First-principles data

Within r²SCAN, rhombohedral Sn2Si7C [R3m, no. 160] ((0001) biaxial strain, ε = -0.75%) is found to have a mean density of states in a window of roughly ±0.2 eV centred on EF of 0.102 states/eV per atom, a strain energy of 1.479 meV atom⁻¹ and an average in-plane stress (tensile positive) of -1.461 GPa.

tetragonal strontium magnesium molybdate was studied in r²SCAN, where its mean on-site interatomic force constant (IFC) for Sr equals 98 N/m, its mean on-site interatomic force constant (IFC) for Mg equals 183 N/m, its mean on-site interatomic force constant (IFC) for Mo equals 585 N/m and its mean on-site interatomic force constant (IFC) for O equals 199 N/m.

orthorhombic Hf3Ir2Zn [Cmmm, no. 65] was studied in r²SCAN, where its distance between the nearest hafnium and iridium atoms equals 2.82 Å and its distance between the nearest hafnium and zinc atoms equals 2.84 Å.

Within r²SCAN, orthorhombic V5Cr [Cmmm, no. 65] is found to have a mass density of 6.51 g/cm³, an E_coh of 4.46 eV per atom and a Fermi-level density of states of 1.26 per eV per atom.

Within r²SCAN, the trigonal Sc3PtCu2(0001) surface [P-3m1, no. 164] is found to have a surface energy σ of 1.43 J m-2.

trigonal Ti6Al2N [P-3m1, no. 164] was studied in r²SCAN, where its bulk modulus equals 136 GPa.

Within r2SCAN+rVV10, monoclinic LiHCl2 [Cm, no. 8] is found to have a ⟨q_Bader⟩(Li) of 0.90 e, a ⟨q_Bader⟩(H) of 0.39 e and a ⟨q_Bader⟩(Cl) of -0.64 e.

the cubic Cs2LiLuCl6(111) surface [Fm-3m, no. 225] (terminated by a half-occupied layer of Li, with CsCl3 beneath) was studied in r2SCAN+rVV10, where its surface relaxation Δz of the outer Li atoms (relative to the slab center, outward positive) equals -0.84 Å.

monoclinic SnO(SeO4) [C2/c, no. 15] was studied in HSE06, where its theoretical minimum direct band gap equals 3.78 eV.

monoclinic Tl3AgS2 [C2/m, no. 12] was studied in r2SCAN+rVV10 shifted to the HSE06 gap, where its long-wavelength refractive index equals 3.16, its electronic dielectric constant equals 10.0, its 589 nm refractive index equals 3.96, its long-wavelength birefringence equals 0.241, its optical birefringence at 589 nm equals 0.696 and its lowest photon energy with direct absorption coefficient α_dir ≥ 1 μm⁻¹ equals 1.67 eV.

The (010) surface of CaDy2Ta2WN6 [C2221] was studied in r²SCAN, where its surface energy σ equals 2.07 J m-2.

CaIr2Al2 [P4/nmm] was studied in r²SCAN, where its Fermi-level DOS including spin-orbit effects equals 0.32 per eV per atom and its E_coh (SOC) equals 5.22 eV per atom.